{"compound": "Ag2CoLa4", "space_group": "No. 12", "method": "r2SCAN", "cobalt site moment [Bohr magnetons]": 0.51}